| Compound | Space group | System | Theory | Formation energy [eV per atom] |
|---|---|---|---|---|
| Y1.5Ca0.5Ru2O7 | Fd-3m, #227 | random alloy | r2SCAN | -2.35 |
| α-BaZn2As2 | Pnma | - | r2SCAN+D3 | -0.84 |
| CaPt3P2F2 | Pc, #7 | - | r2SCAN | -1.58 |
| MgHg2CdS4 | I-42m | - | r2SCAN+rVV10 | -0.70 |